rock-salt GeSe in No. 225 by PBE+SOC -> volume of the unit cell 181.8 Å³, number of atoms in the cell 8, volume per atom 22.73 Å³
Ti6Ga2BC in Fm-3m by rVV10 -> unit cell volume 599.7 Å³, number of atoms in the cell 40